LiNi5 [C2/m, no. 12] by r2SCAN meta-GGA => calculated density 7.91 g/cm^3, signed distance to the hull of all other phases (positive above) 35 meV/atom, atomization energy per atom 4.11 eV/atom, DOS at EF 0.93 per eV per atom
Ni3O4 [C2/m, no. 12] by r2SCAN+U => single-crystal elastic constant C11 255 GPa, single-crystal elastic constant C12 108 GPa, single-crystal elastic constant C13 97.0 GPa, single-crystal elastic constant C22 341 GPa, single-crystal elastic constant C23 105 GPa, single-crystal elastic constant C33 275 GPa
C9H9ClO3 [P21, no. 4] by r2SCAN+D3(BJ) (remark: without LO-TO splitting) => ω_max(Γ) 3218 1/cm
RhAsS [Pca21, no. 29] by HSE06 + spin-orbit coupling => relaxation-time-normalized electrical conductivity of the undoped crystal parallel to the a axis at 900 K 0.00020 ×10¹⁸ per Ω m s, relaxation-time-normalized electrical conductivity of the undoped crystal parallel to the b axis at 900 K 0.00022 ×10¹⁸ per Ω m s, intrinsic σ/τ along c at 900 K 0.00023 ×10¹⁸ per Ω m s
Cr2Mn5N2 [C2/m, no. 12] by r2SCAN meta-GGA => mean atomic volume 12 A^3/atom
NaGaCr4S8 [F-43m] by r2SCAN meta-GGA => mean atomic volume 19 A^3/atom
C12H12Br4CuN2 [P-1] by r2SCAN+rVV10 => single-crystal elastic constant C44 7.4 GPa, single-crystal elastic constant C55 6.8 GPa, single-crystal elastic constant C66 9.4 GPa, single-crystal elastic constant C14 3.6 GPa, single-crystal elastic constant C15 -0.8 GPa, single-crystal elastic constant C16 5.4 GPa
AgCr2S4 [C2/m] by r2SCAN meta-GGA => magnetization 0.46 T, spin polarisation at the Fermi level 70 %
BiSc2WO8 [Cmmm, no. 65] by r2SCAN meta-GGA (remark: metallic, and in good metals electrons carry most of the heat) => bulk modulus divided by modulus of rigidity 2.14, longitudinal wave velocity 6.49 km/s, transverse sound velocity 3.48 km/s, mean sound speed 3.89 km/s, T_Debye 499 K, minimum lattice contribution to the thermal conductivity 1.4 W m⁻¹ K⁻¹
silver metaphosphate [P21/c, no. 14], vacancy on the silver sublattice, Δμ at the growth limit of lowest defect ΔHf by r2SCAN with HSE06 band edges (remark: further charges may be stable) => energy of defect formation with the Fermi level at the gap centre -0.16 eV
Ba4SrAl6 [P-6m2, no. 187] by r2SCAN meta-GGA => wavelength at the reflectance minimum 460 nm, reflectance at the dip 46 %
Ti2NiSi2 [P4/mbm, no. 127] by r2SCAN meta-GGA => mean atomic volume 14 A^3/atom